GeAsSe in Pnna, (001) surface by RPBE (remark: on (001), nearest to As) -> barrier to splitting gaseous CO2 in RPBE 3.368 eV, energy of CO2's fragments side by side in RPBE 2.61 eV, transition-state energy for splitting CO2 in RPBE 3.37 eV